Calculated properties

compound & space group & system & method & result \\
\hline
monoclinic Nb$_{2}$Zr$_{3}$N$_{5}$ & C2/m, monoclinic & neutral antisite Nb on the Zr sublattice (site 1 of 2), 30-atom cell & r²SCAN & electronic density of states near the Fermi level (within about 0.4 eV) 0.301 states/eV per atom \\
cubic CoRhMnGe & F$\bar{4}$3m, cubic & - & r²SCAN & formation energy from the elements -0.4 eV per atom \\
monoclinic Al$_{2}$Cu$_{3}$Ag$_{2}$ & C2/m, monoclinic & (001) slab, 13.8 Å film & GGA-PBEsol & electronic density of states near the Fermi level (within about 0.2 eV) 0.293 states/eV per atom \\
rhombohedral Sn$_{2}$AgTeS$_{3}$ & R$\bar{3}$m, rhombohedral & - & r2SCAN+rVV10 & K/μ 2.90; longitudinal elastic wave velocity (v$_{l}$) 3.68 km/s; shear wave velocity 1.79 km/s; v$_{m}$ 2.01 km/s; θ$_{Debye}$ 203 K; minimum lattice thermal conductivity κ$_{min}$ 0.46 W/(m·K) \\
Cu$_{2}$Cd$_{0.667}$Zn$_{0.333}$GeSe$_{4}$ & I$\bar{4}$2m, tetragonal & random-alloy phase & r²SCAN & atomic volume 23 Å³/atom \\
chalcopyrite CuAlSe2 & I-42d & (101) surface & r²SCAN & specific surface energy 0.5 J/m^2 \\
TlAsF6 & R-3 & - & r²SCAN & rms displacement of Tl along c at 298 K 0.187 Å; rms thermal displacement of Tl atoms normal to the c axis at 298 K 0.181 Å; rms displacement of As along c at 298 K 0.168 Å; rms thermal displacement of As atoms normal to the c axis at 298 K 0.130 Å; rms displacement of F along c at 298 K 0.217 Å; rms thermal displacement of F atoms normal to the c axis at 298 K 0.179 Å \\
CdSe/Hg0.5625Cd0.4375Se on GaSb(001) & - & - & HSE06+SOC & conduction-band offset (Hg$_{0.5625}$Cd$_{0.4375}$Se minus CdSe) -0.670 eV; valence-band offset (CdSe minus Hg$_{0.5625}$Cd$_{0.4375}$Se) -0.318 eV; theoretical energy gap of CdSe 1.39 eV; theoretical energy gap of Hg$_{0.5625}$Cd$_{0.4375}$Se 0.401 eV \\